Fe2CoGa [F-43m] by DFT-r2SCAN → ρ_calc 8.49 g cm⁻³, E_hull (compound itself excluded from the hull) 69 meV atom⁻¹, E_coh 4.34 eV atom⁻¹, density of states at the Fermi energy 0.69 per eV per atom
Fe13Ge3 [Pm-3m, #221] by DFT-r2SCAN → ρ_calc 8.14 g cm⁻³
amorphous In14Ga8Te73Se5 by r²SCAN+rVV10 (remark: a learned potential made the glass) → volumetric mass density 5.669 g cm⁻³, Young's modulus E 24.252 GPa, mean coordination 2.920, bond length (mean) 2.801 Å, E_form -0.141 eV atom⁻¹
Ti4MgC3N2 [R-3m, #166] by DFT-PBEsol → ρ_calc 4.73 g cm⁻³, E_hull (compound itself excluded from the hull) 48 meV atom⁻¹, density of states at the Fermi energy 0.12 per eV per atom
MoBiCaNaO6 [Pna2_1, #33] by DFT-r2SCAN → ρ_calc 4.88 g cm⁻³, E_hull (compound itself excluded from the hull) 30 meV atom⁻¹, E_coh 5.05 eV atom⁻¹
Ga3Ni6CoLi2 [P-3m1, #164] by DFT-r2SCAN → ρ_calc 7.77 g cm⁻³, E_hull (compound itself excluded from the hull) 23 meV atom⁻¹, E_coh 3.96 eV atom⁻¹, density of states at the Fermi energy 0.40 per eV per atom
Ga3YN4 [Cm, #8] by DFT-r2SCAN → ρ_calc 5.64 g cm⁻³, E_hull (compound itself excluded from the hull) 219 meV atom⁻¹, E_coh 4.71 eV atom⁻¹
Ti2VO4 [C2/c] by r²SCAN+U → ρ_calc 4.44 g cm⁻³, E_hull (compound itself excluded from the hull) 54 meV atom⁻¹
Cd2ZnS3 [Imm2] by DFT-r2SCAN → ρ_calc 4.59 g cm⁻³, E_hull (compound itself excluded from the hull) 12 meV atom⁻¹, E_coh 2.93 eV atom⁻¹
amorphous Si68Sc14Mg10Al8 oxynitride with 23% N by a learned potential → volumetric mass density 2.752 g cm⁻³, atomic number density ρ0 78.595 atoms/nm³, coordination number averaged over all cations 4.313
Ca2BaBr6 [P-31m, #162] by DFT-r2SCAN → ρ_calc 3.48 g cm⁻³, E_hull (compound itself excluded from the hull) 24 meV atom⁻¹, E_coh 3.94 eV atom⁻¹
amorphous 38.9Ta2O5–61.1SiO2 (mol%) by r²SCAN+rVV10 (remark: a learned potential made the glass) → volumetric mass density 5.160 g cm⁻³, Young's modulus E 76.816 GPa, average number of nearest neighbors per cation 4.787, bond length (mean) 1.818 Å, E_form -2.985 eV atom⁻¹
amorphous Fe74B15Nb11 by DFT-r2SCAN (remark: a learned potential made the glass) → density d 7.61 g cm⁻³
Al2NaRbSe4 [C2, #5] by r²SCAN+rVV10 → ρ_calc 3.40 g cm⁻³, E_hull (compound itself excluded from the hull) 60 meV atom⁻¹, E_coh 3.76 eV atom⁻¹
amorphous Ti28W28Co27N17 by DFT-r2SCAN (remark: a learned potential made the glass) → volumetric mass density 10.698 g cm⁻³, E_form -0.291 eV atom⁻¹
AlMn3C [Pnma, #62] by DFT-r2SCAN → ρ_calc 5.77 g cm⁻³, E_hull (compound itself excluded from the hull) 27 meV atom⁻¹, E_coh 4.34 eV atom⁻¹, density of states at the Fermi energy 0.34 per eV per atom
Pd4Zn3Al [I4/mmm] by DFT-r2SCAN → ρ_calc 9.62 g cm⁻³, E_hull (compound itself excluded from the hull) 12 meV atom⁻¹, E_coh 3.71 eV atom⁻¹, density of states at the Fermi energy 0.38 per eV per atom
Pd2LaP2 [I4/mmm, #139] by DFT-r2SCAN → ρ_calc 7.79 g cm⁻³, E_hull (compound itself excluded from the hull) 17 meV atom⁻¹, E_coh 4.87 eV atom⁻¹, density of states at the Fermi energy 0.29 per eV per atom
amorphous 46.8HfO2–21.3La2O3–20.6Al2O3–11.3SiO2 (mol%) by r²SCAN+rVV10 (remark: a learned potential made the glass) → volumetric mass density 6.240 g cm⁻³, Young's modulus E 106.349 GPa, average number of nearest neighbors per cation 5.758, bond length (mean) 2.166 Å, E_form -3.553 eV atom⁻¹
hcp lutetium by DFT-PBEsol → ρ_calc 10.56 g cm⁻³, average nearest-neighbor distance ⟨dNN⟩ 3.333 Å, unit-cell parameter a 3.446 Å, lattice constant c 5.349 Å, avg. 1NN shell distance (Lu site) 3.333 Å [experiment: density = 9.84 g/cm³ (α, hcp, 293 K), a = 3.516, c = 5.57 Å (hcp)]
InSc3LaN5 [Imm2, #44] by DFT-HSE06 → ρ_calc 5.823 g cm⁻³, average nearest-neighbor distance ⟨dNN⟩ 2.236 Å, unit-cell parameter a 3.320 Å, unit cell dimension b 4.585 Å, lattice constant c 17.18 Å, avg. NN distance at the La site (6 neighbors) 2.505 Å
MnNiAl [P63/mmc] by DFT-r2SCAN → ρ_calc 6.01 g cm⁻³, E_hull (compound itself excluded from the hull) 25 meV atom⁻¹, E_coh 4.26 eV atom⁻¹, density of states at the Fermi energy 0.41 per eV per atom
Al3CrV12 [Pmmm, #47] by DFT-r2SCAN → ρ_calc 5.70 g cm⁻³
amorphous 66.3SiO2–28.4GeO2–5.3Na2O (mol%) by r²SCAN+rVV10 (remark: a learned potential made the glass) → density d 2.75 g cm⁻³
Ba3Ca4 [I4/mmm] by DFT-r2SCAN → ρ_calc 2.60 g cm⁻³, E_coh 2.03 eV atom⁻¹, density of states at the Fermi energy 1.11 per eV per atom
PdZrAs [Pmmn, #59] by DFT-r2SCAN → ρ_calc 8.75 g cm⁻³, E_hull (compound itself excluded from the hull) 37 meV atom⁻¹, E_coh 5.21 eV atom⁻¹, density of states at the Fermi energy 0.37 per eV per atom
Cs4Al2O4(O2) [P2/m] by DFT-r2SCAN → ρ_calc 4.43 g cm⁻³, E_hull (compound itself excluded from the hull) 54 meV atom⁻¹, E_coh 4.42 eV atom⁻¹
Al2RhFe [P4/nmm, #129] by DFT-r2SCAN → ρ_calc 6.67 g cm⁻³, E_hull (compound itself excluded from the hull) 52 meV atom⁻¹, E_coh 4.98 eV atom⁻¹, density of states at the Fermi energy 0.58 per eV per atom
Zn6AgSc [P-6m2, #187] by DFT-r2SCAN (remark: elastically unstable) → ρ_calc 7.23 g cm⁻³
CaB2C6 [Fmm2, #42] by r²SCAN+rVV10 → ρ_calc 2.18 g cm⁻³, E_hull (compound itself excluded from the hull) 47 meV atom⁻¹, E_coh 6.99 eV atom⁻¹
Ru3ZrSc2 [Cmmm, #65] by DFT-r2SCAN → ρ_calc 8.05 g cm⁻³, E_hull (compound itself excluded from the hull) 2 meV atom⁻¹, density of states at the Fermi energy 0.51 per eV per atom
InCdLiSe3 [Cm, #8] by r²SCAN+rVV10 → ρ_calc 4.90 g cm⁻³, E_hull (compound itself excluded from the hull) 9 meV atom⁻¹, E_coh 3.20 eV atom⁻¹